crystal	space group	method	remark	result	experimental value
HoYNBr3	C2/m	r2SCAN+rVV10	4f levels left out	E_hull 3 meV/atom; density ρ 5.56 g/cm³	-
Cs₂US₄	No. 139	r2SCAN+rVV10	-	E_hull 0.0 meV/atom; cohesive energy of the solid 4.37 eV per atom; density ρ 4.54 g/cm³; heat of formation with spin-orbit effects included -1.549 eV per atom	-
Sb₂Te₂O₇	No. 12	r2SCAN+rVV10	-	E_hull 124 meV/atom; cohesive energy of the solid 3.97 eV per atom; density ρ 5.79 g/cm³; heat of formation with spin-orbit effects included -1.175 eV per atom	-
HgBr₂·H₂O	No. 36	r2SCAN+rVV10	-	E_hull 81 meV/atom; cohesive energy of the solid 2.59 eV per atom; density ρ 4.55 g/cm³; heat of formation with spin-orbit effects included -0.721 eV per atom	-
RbLiZnSe₂	No. 119	r2SCAN	-	E_hull 0.0 meV/atom; cohesive energy of the solid 3.03 eV per atom; density ρ 4.30 g/cm³	-
α-cadmium diphosphide	-	r2SCAN	-	E_hull 0.0 meV/atom; cohesive energy of the solid 2.82 eV per atom; density ρ 4.13 g/cm³	density 4.19 g/cm³ (α, single crystal, directly measured density)
Na₃Cu(NO₃)(P₂O₇)·3H₂O	No. 11	r2SCAN+U	-	E_hull 0.0 meV/atom; density ρ 2.50 g/cm³	-
Fe₂Ti₃V(PO₄)₆	No. 1	r2SCAN+U	-	E_hull 6 meV/atom; density ρ 3.29 g/cm³	-